crystal, space group, method, result
CsAgTe, P4/nmm, TPSSh, volume of the unit cell 217.7 Å³; number of formula units Z 2
La2Ni2Al, Immm, DFT-HSE06, conventional cell volume (Z = 2) 209.2 Å³
MnNiAl2, P4/mmm, DFT-r2SCAN, unit cell volume 50.72 Å³; number of atoms in the cell 4
WRu3Si4, R3, GAM, volume of the conventional unit cell (hexagonal axes) 306.5 Å³; number of formula units Z 3